| Compound | Symmetry | System | Theory | Remark | Result |
|---|---|---|---|---|---|
| Ag1 Ca1 Pd1 | Imma, #74 | - | HSE06 | - | average DOS within approximately ±0.2 eV of the Fermi level 0.283 states/eV per atom |
| HfZrNiCo | F-43m | - | r2SCAN+rVV10 | doubtful: a missing or small moment may come from starting with too little spin, or none | average DOS within approximately ±0.2 eV of the Fermi level 0.944 states/eV per atom; mean carrier speed at the Fermi energy 3.704 10⁵ m/s |
| InSbSTe2 | Imm2 | - | OFR2 | - | average DOS within approximately ±0.2 eV of the Fermi level 0.479 states/eV per atom |
| VCr2 | I4/mmm | - | TM | - | average DOS within approximately ±0.2 eV of the Fermi level 0.510 states/eV per atom; mean carrier speed at the Fermi energy 5.296 10⁵ m/s |
| ordered Zr₀.₅Ti₀.₅PdCuAl | P4̄m2, #115 | - | HSE12s | - | average DOS within approximately ±0.2 eV of the Fermi level 0.313 states/eV per atom |
| Au3 Cr1 Ni4 | I4/mmm, #139 | - | PBEsol | - | average DOS within approximately ±0.2 eV of the Fermi level 1.020 states/eV per atom; spin polarisation near the Fermi level 42.41 %; largest local magnetic moment (spin contribution) 2.499 Bohr magnetons; magnetocrystalline anisotropy energy (positive for an easy axis) -0.008 meV atom⁻¹; MAE density (easy axis if positive) -0.096 MJ/m³; orbital contribution to the magnetic moment of the most magnetic element 0.039 Bohr magnetons |
| Zr3NbCN3 | Amm2 | - | TM | - | average DOS within approximately ±0.2 eV of the Fermi level 0.323 states/eV per atom |
| WPd2Au | R-3m | - | OFR2 | - | average DOS within approximately ±0.2 eV of the Fermi level 0.806 states/eV per atom; mean carrier speed at the Fermi energy 4.740 10⁵ m/s |
| Au4 Cu5 Ta1 | C2/m, #12 | - | r2SCAN | - | average DOS within approximately ±0.2 eV of the Fermi level 0.290 states/eV per atom |
| Al1 C3 Hf5 Ta1 | P3m1, #156 | - | r2SCAN | - | average DOS within approximately ±0.2 eV of the Fermi level 0.502 states/eV per atom |
| N2 Ti1 Y1 | R3̄m, #166 | - | WC | - | average DOS within approximately ±0.2 eV of the Fermi level 0.327 states/eV per atom; mean carrier speed at the Fermi energy 5.808 10⁵ m/s |
| O2 Ru1 | P4₂/mnm, #136 | +3.38% shear, axes [100] and [001] | HSE06 | - | average DOS within approximately ±0.2 eV of the Fermi level 0.193 states/eV per atom |
| Be1 Bi4 Cd1 Si2 | I4̄, #82 | - | PBEsol | - | average DOS within approximately ±0.2 eV of the Fermi level 0.055 states/eV per atom; G_VRH 21.41 GPa; Young's modulus (Voigt–Reuss–Hill average) 55.61 GPa; elastic constant C11 64.96 GPa; elastic constant C12 36.90 GPa; elastic constant C13 36.32 GPa |
| In1 O2 Ti4 Zn1 | P6̄m2, #187 | - | rVV10+U | - | average DOS within approximately ±0.2 eV of the Fermi level 0.812 states/eV per atom |
| N2 Ru1 Ti1 W2 | Imm2, #44 | - | PBEsol | - | average DOS within approximately ±0.2 eV of the Fermi level 0.448 states/eV per atom; G_VRH 124.8 GPa; Young's modulus (Voigt–Reuss–Hill average) 328.9 GPa; unscreened plasma energy averaged over polarisation directions 2.877 eV; ρ × λ (directional average) 18.63 10⁻¹⁶ Ω m²; isotropic Poisson ratio (VRH) 0.318 |
| As3 Ga3 N1 Sb1 | Pmm2, #25 | lattice parameters set to Ga₃AlNAs₃ values | HISS | - | average DOS within approximately ±0.2 eV of the Fermi level 0.308 states/eV per atom |
| As2 O2 Te1 | I4/mmm, #139 | - | rMS-RPBEl | - | average DOS within approximately ±0.2 eV of the Fermi level 0.132 states/eV per atom |
| As1 Mo1 | P6̄m2, #187 | [0001] axis strained uniaxially by -2% | rMS-RPBEl | - | average DOS within approximately ±0.2 eV of the Fermi level 0.455 states/eV per atom; mean carrier speed at the Fermi energy 5.405 10⁵ m/s; unscreened plasma energy averaged over polarisation directions 4.963 eV; in-plane Drude plasma frequency 4.749 eV; c-axis unscreened plasma energy 5.365 eV; ρ × λ (directional average) 12.38 10⁻¹⁶ Ω m² |
| Ga1 Hf6 In1 N1 | F4̄3m, #216 | - | HSE12s | - | average DOS within approximately ±0.2 eV of the Fermi level 0.661 states/eV per atom |
| B1 Ni2 | C2/m, #12 | - | PBEsol | - | average DOS within approximately ±0.2 eV of the Fermi level 0.464 states/eV per atom; G_VRH 100.4 GPa; Young's modulus (Voigt–Reuss–Hill average) 267.1 GPa; isotropic Poisson ratio (VRH) 0.330; longitudinal acoustic velocity (polycrystalline average) 6.955 km/s; transverse wave speed cT in a polycrystalline solid 3.505 km/s |
| O2 Sr1 Ta1 | C2/m, #12 | lattice parameters set to CaTaO₂ values | vdW-DF-C09 | - | average DOS within approximately ±0.2 eV of the Fermi level 0.378 states/eV per atom |
| Ga1 Mg1 Pt4 Y2 | P3̄m1, #164 | - | LDA (VWN) | - | average DOS within approximately ±0.2 eV of the Fermi level 0.430 states/eV per atom |
| Ba1 Cu3 | R3̄m, #166 | lattice parameters set to BaPt₃ values | r2SCAN+SOC | - | average DOS within approximately ±0.2 eV of the Fermi level 0.447 states/eV per atom |
| Cu3 Rh1 | Pmm2, #25 | - | rMS-RPBEl | - | average DOS within approximately ±0.2 eV of the Fermi level 0.682 states/eV per atom |